Calculated properties

At the MACE-MPA-0 (machine-learned potential) level, Pb2 S1 Se1 Sn8 Te8 in Cmmm shows a cell volume of 1278 Å³, a number of atoms in the cell of 40 and a volume per atom of 31.95 Å³.
At the GGA-PBEsol level, Ce1 Ru1 Sn1 in C2/m shows a cell volume V (12 atoms) of 264.8 Å³.
According to HSE, Co1 Hf1 Nb1 Si2 in C2/m has a cell volume (Z = 4) of 292.1 Å³.
At the GGA-PBEsol level, Hg1 N2 Sn1 in I-42d shows a conventional cell volume (Z = 4) of 255.8 Å³.